## LaY2H6 (P4/mmm)
DFT-r2SCAN results
unit cell volume: 230.4 Å³
number of formula units Z: 2

## Ta2Nb3CN4 (P3m1)
AM05 results
unit-cell volume (Z = 1): 108.2 Å³
volume per atom: 10.82 Å³

## HfAuF6 (R-3)
DFT-PBEsol results
remark: doubtful: it relaxed to a cell whose proportions differ from the given one's by over 8%
volume of the conventional unit cell (hexagonal axes): 406.9 Å³
number of atoms in the cell: 24

## Fe15Ge8O36 (P-1)
r²SCAN+U results
unit-cell volume (Z = 1): 662.0 Å³

## Fe6Co3Si2Ge (C2/m)
DFT-r2SCAN results
unit cell volume (24 atoms): 278.4 Å³

## Ir2Sb3N (P21)
SG4 results
volume of the conventional unit cell (Z = 2): 244.1 Å³

## Cs2LiCdF6 (Fm-3m)
DFT-r2SCAN results
conventional cell volume (Z = 4): 652.5 Å³

## Y2PtGe (P21/m)
DFT-r2SCAN results
unit cell volume (Z = 2): 182.8 Å³

## C24H18N6 (P-1)
PET-OMat-S+D3(BJ) (machine-learned potential) results
cell volume: 486.7 Å³
number of atoms in the cell: 48

## CsPdBr3 (C2/m)
DFT-r2SCAN results
cell volume: 750.5 Å³
number of formula units Z: 4

## BaCdO2 (R-3m)
r²SCANh results
unit cell volume (hexagonal axes): 197.4 Å³
number of formula units Z: 3

## Sr2GeO4 (P21/c)
PBEsol+D3(BJ) results
volume of the unit cell: 401.6 Å³
number of atoms in the cell: 28

## HfTi3Mn3Ir (Pmmm)
DFT-r2SCAN results
remark: doubtful
unit cell volume: 114.5 Å³
number of formula units Z: 1
volume per atom: 14.31 Å³

## MgS3 (P-421m)
DFT-r2SCAN results
unit-cell volume (Z = 2): 243.0 Å³

## Gd2AsO2 (I4/mmm)
DFT-PBEsol results
volume of the conventional unit cell: 182.2 Å³
number of atoms in the cell: 10

## Rh7Ag (Fm-3m)
MACE-MPA-0 (machine-learned potential) results
volume of the unit cell: 463.5 Å³
number of atoms in the cell: 32